First-principles data

r2SCAN run on monoclinic Y7O6F9 in C2 finished: E_hull = 13 meV/atom, E_coh = 6.70 eV/atom, density = 5.10 g/cm3
r2SCAN run on hexagonal AlGaTb in P-6m2 finished: density = 6.89 g/cm3, energy relative to competing phases = 21 meV/atom, DOS at the Fermi level = 0.35 per eV per atom
OFR2 run on orthorhombic RuCr3VMn3 in Pmmm (remark: doubtful: the cell and its end members may not have kept one structure) finished: energy relative to the composition-weighted average of V4Cr3Ru and Mn4Cr3Ru in their Pmmm forms = -3.805 meV/atom
HSE06 run on Al3BS6 in Pmn21 finished: calculated minimum direct energy gap = 3.20 eV